In the lab, unstrained Pt (native platinum, Fm-3m) shows a density of 21.45 g/cm³. With PBEsol, we obtain for Pt in Fm-3m (-1.5% biaxial strain in the (001) plane) a calculated density of 21.74 g/cm³, a mean nearest-neighbour distance of 2.729 Å, a minimum first-shell coordination distance d$_{min}$ of Pt of 2.729 Å, a longest Pt bond length in the first coordination shell of 2.780 Å and a lattice strain Δd/d$_{0}$ of the (001) planes of 2.162 %.

With r2SCAN, we obtain for NaCr$_{2}$O$_{4}$ in Cmcm, #63 a maximum local moment m$_{max}$ of 1.99 μ_B, a μ$_{0M}$ of 0.00 T and a magnetic energy difference ΔE = E$_{other}$ − E$_{FM}$ (lowest-energy other order) of -11 meV per magnetic atom.

With Boltzmann equation in PET-MAD, on a structure that the potential relaxed and DFT didn't, we obtain for PdSe$_{2}$ in P2$_{1}$/c, #14 (temperature: 300) a proportion of lattice thermal conductivity due to interband phonon tunnelling at 300 K (Boltzmann transport, machine-learned interatomic potential) of 1 %, a τ$_{4ph}$⁻¹/τ$_{tot}$⁻¹ for heat-carrying phonons at T = 300 K (machine-learned potential, Boltzmann equation) of 10 % and a Λ$_{50}$ at 300 K (phonon BTE, MLIP) of 53.3 nm.

Calculations on BeZnSeTe in P3m1, #156 with LDA yield a m$_{e}$* of 0.15 m0.

Calculations on ordered Mg$_{0.5}$Zn$_{0.5}$F$_{2}$ in I4$_{1}$md, #109 with PBEsol yield a bulk modulus B$_{0}$ of 104 GPa.

With r2SCAN, we obtain for antifluorite Li$_{6}$CoO$_{4}$ a calculated density of 2.81 g/cm³, an E$_{hull}$ (compound itself excluded from the hull) of 29 meV per atom and a cohesive energy (E$_{coh}$) of 4.16 eV atom⁻¹.

Calculations on Sr$_{2}$Mg(BO$_{3}$)$_{2}$ in C2/m, #12 with PBE yield a calculated density of 4.10 g/cm³, an E$_{hull}$ (compound itself excluded from the hull) of -9 meV per atom and a cohesive energy (E$_{coh}$) of 6.07 eV atom⁻¹.

With LDA, we obtain for cubic Li$_{2}$S a calculated band gap of 3.13 eV.